First-principles data

## monoclinic MgTcCl₆ in C2/m, no. 12
r2SCAN+rVV10 shifted to the HSE06 gap results
static index of refraction (electronic only): 2.04
optical dielectric constant: 4.16
n at 589 nm: 2.15
long-wavelength birefringence: 0.126
birefringence Δn at 589 nm: 0.187
E_onset (direct absorption, α = 1/μm): 3.00 eV

## cubic ordered Sr₀.₂₅Ca₀.₇₅O in Pm3̄m, no. 221, Li substitutional on Sr (Li_Sr), in the growth that favours it most
r2SCAN with HSE06 band edges results
remark: further charges may be stable
E_form (EF at midgap): -0.25 eV

## hexagonal Ca₃AuAl₃Ge₂ in P6̄2m, no. 189
r2SCAN results
volume per atom: 20.6 A^3/atom

## marcasite-type RuTe₂ in Pnnm, no. 58
HSE06 results
computed E_gap: 1.08 eV
expt.: RuTe2 (phase not stated): band gap = 0.25 eV

## cubic GeTe(100) grown on LiRhO₂(101̄4)
r2SCAN+rVV10 with HSE06 band edges results
ΔEv (GeTe relative to LiRhO₂): 1.30 eV
ΔEc (GeTe relative to LiRhO₂): -1.80 eV

## Ir(111) bonded to Pb-ended PbTiO₃(100) (tetragonal perovskite type)
r2SCAN+rVV10 results
interfacial distance: 2.32 Å

## HfGeSe in P4/nmm
r2SCAN results
ρa(300 K): 14 micro-ohm cm
resistivity ρc at room temperature: 110 micro-ohm cm

## tetragonal MgMn₃Pt₁₂ in P4/mmm, no. 123
r2SCAN results
magnetization: 0.66 T
Fermi-level spin polarization: 16 %